We ran LDA on zinc-blende BeSe (space group F-43m) and found that its volume of the conventional unit cell is 131.7 Å³ and its number of formula units Z is 4.